Computed values

hexagonal MnNiGe in P63/mmc by r2SCAN → shear modulus G 67 GPa, Young modulus 173 GPa
Lu2O3 in Ia-3 by r2SCAN → maximum directional lattice thermal conductivity at 300 K from the Boltzmann transport equation with r2SCAN 13.79 W/(m K)
AlMg2NO2 in Cmc2_1 by PBEsol (remark: without LO-TO splitting) → maximum zone-center phonon frequency (no LO-TO splitting) 763 cm-1
InYGe in Cmcm by r2SCAN → EFG tensor eigenvalue V_zz for Ge 7.59 ×10²¹ V/m², η_Q(Ge) 0.21, unsigned quadrupole coupling constant (QCC) of Ge 36.0 MHz, highest nuclear quadrupole resonance frequency of germanium 5.98 MHz